Simulation summary

Within r²SCAN, rhombohedral Mg2 Mn1 Ni3 (R-3m, No. 166) is found to have a total spin moment per formula unit of 4.29 μB.

orthorhombic Li10 O15 Si3 Ti2 (Cmc2_1, No. 36) was studied in r²SCAN, where its magnetic moment equals 0.00 μB/formula unit.